First-principles data

According to PET-OMat-S (machine-learned potential), Ba₂IrNiZn₆ intermetallic (space group R3̄m, #166) ([11̄00] axis strained uniaxially by +2%) has a volume of 22.4 Å³/atom.

At the PET-OMat-S (machine-learned potential) level, S2 Se2 Sn5 Te1 (space group R3m, #160) (under biaxial strain of +1.2% in the (101̄0) plane) shows a volume of 28.1 Å³/atom.